DFT results

bilayer ruthenate Ca$_{3}$Ru$_{2}$O$_{7}$ | r2SCAN meta-GGA | saturation magnetic polarisation J$_{s}$ 0.32 T | spin polarization at the Fermi level -100 %
BiAsO$_{3}$ in P2$_{1}$/c, evaluated at temperature T = 300 K | r2SCAN+rVV10 | κ$_{L}$ ∥ a (within one 100 nm grain) 2.3 W m-1 K-1 | lattice thermal conductivity κ$_{L}$ of an individual 100 nm crystallite along the b axis 1.2 W m-1 K-1 | κ$_{L}$ ∥ c (within one 100 nm grain) 2.0 W m-1 K-1